DFT results

orthorhombic Ga1 N2 Sc1 in Amm2, orthorhombic | PBE0 | unit cell volume 250.1 Å³ | number of formula units Z 6 | volume per atom 10.42 Å³
rhombohedral Mg1 Sr3 Te8 Y3 in R-3m, rhombohedral | r2SCAN+rVV10 | volume of the unit cell (hexagonal axes, 45 atoms) 1531 Å³
RbInMo2O8 in P-3m1 | PET-MAD-S 1.6 (machine-learned potential) | volume of the conventional unit cell 225.2 Å³ | number of atoms in the cell 12
In2Ge in Fm-3m | r2SCAN meta-GGA | cell volume V (Z = 4) 318.4 Å³ | volume per atom 26.53 Å³
Mg2Zn9GaSe12 in Pm | HSEsol | unit cell volume 1112 Å³ | number of atoms in the cell 48 | volume per atom 23.17 Å³
Cd4HgS5 in I-4m2 | PET-OMat-S (machine-learned potential) | unit cell volume 526.2 Å³ | number of formula units Z 2 | volume per atom 26.31 Å³
triclinic Cl8 O3 P2 Sn1 in P-1, triclinic | r2SCAN+rVV10 | unit cell volume 647.6 Å³ | number of formula units Z 2
rhombohedral C1 N1 Na1 O1 in R3m, rhombohedral | WC | unit cell volume (hexagonal axes) 172.2 Å³ | number of formula units Z 3
MgSO3 in P21/c | r2SCAN meta-GGA | conventional cell volume 499.2 Å³ | number of formula units Z 8 | volume per atom 12.48 Å³
monoclinic LiH5C3O4 in P2_1/c, monoclinic | r2SCAN+rVV10 | unit cell volume (52 atoms) 472.2 Å³
orthorhombic F2 H1 Mn1 O1 in Imm2, orthorhombic | r2SCAN+U+rVV10 | cell volume (10 atoms) 98.70 Å³ | volume per atom 9.870 Å³
RuAg in Cmmm | DFT (PBEsol) | unit cell volume 60.58 Å³ | number of formula units Z 2
monoclinic Cd2 Hg1 Mg1 S2 Se2 in Pm, monoclinic | DFT (PBEsol) | unit cell volume 207.8 Å³ | number of formula units Z 1
orthorhombic Co1 Ge1 Ni1 Si1 in Pmn2_1, orthorhombic | r2SCAN meta-GGA | cell volume 98.83 Å³ | number of formula units Z 2
Ga2STe2 in Imm2 | DFT (PBEsol) | volume of the unit cell 279.3 Å³ | number of atoms in the cell 10 | volume per atom 27.93 Å³
cubic Sn3 U1 in Pm-3m, cubic | CHGNet 0.3.0 (machine-learned potential) (remark: not the ground state) | unit cell volume (4 atoms) 101.2 Å³ | volume per atom 25.31 Å³
Na2O in Fm-3m | r2SCAN meta-GGA | cell volume 164.8 Å³ | number of formula units Z 4
monoclinic Au1 Bi3 In2 in Cm, monoclinic | optB88-vdW | unit-cell volume (12 atoms) 350.9 Å³
tetragonal Al1 Co6 Si1 in P4/mmm, tetragonal | r2SCAN meta-GGA | cell volume V (8 atoms) 87.76 Å³
rhombohedral C2 Sc1 Ta1 in R3m, rhombohedral | SevenNet-0 (machine-learned potential) | volume of the conventional unit cell (hexagonal axes) 146.7 Å³ | number of atoms in the cell 12 | volume per atom 12.23 Å³
wurtzite gallium monoarsenide in P6_3mc, hexagonal | DFT-LDA | unit cell volume 89.82 Å³ | number of atoms in the cell 4
ScSbSe2Te in P2/m | PET-MAD-S 1.6+D3(BJ) (machine-learned potential) | volume of the unit cell (10 atoms) 274.0 Å³
tetragonal Bi2 O1 Sr4 in I4mm, tetragonal | r2SCAN meta-GGA | cell volume (Z = 2) 444.9 Å³
BeVO2 in P3m1 | r2SCAN+U | unit cell volume (4 atoms) 34.76 Å³
monoclinic Cd1 Mg1 S1 Se1 in Cm, monoclinic | DFT (PBEsol) | cell volume 405.1 Å³ | number of formula units Z 4
cubic potassium hexafluoroarsenate(V) in F-43m, cubic | r2SCAN+rVV10 | conventional cell volume 513.3 Å³ | number of atoms in the cell 32
monoclinic In1 O4 Os1 in P2_1/c, monoclinic | DFT (PBEsol) (remark: doubtful) | conventional cell volume (12 atoms) 141.6 Å³
tetragonal Cd1 F6 Tl2 Zn1 in P4/mmm, tetragonal | optB88-vdW | unit cell volume 159.1 Å³ | number of formula units Z 1 | volume per atom 15.91 Å³
rhombohedral Be1 Ca2 Pd3 in R-3m, rhombohedral | r2SCAN meta-GGA | unit-cell volume (hexagonal axes) 315.0 Å³ | number of formula units Z 3 | volume per atom 17.50 Å³
tetragonal Ca1 N1 O2 Ta1 in I4/mcm, tetragonal | DFT (PBEsol) | volume of the unit cell (Z = 4) 241.2 Å³
monoclinic Mo1 Si8 W3 in C2/m, monoclinic | DFT (PBEsol) | cell volume 321.3 Å³ | number of formula units Z 2
monoclinic N2 S2 Se1 Y4 in C2/m, monoclinic | r2SCAN meta-GGA | unit cell volume (Z = 2) 393.7 Å³ | volume per atom 21.87 Å³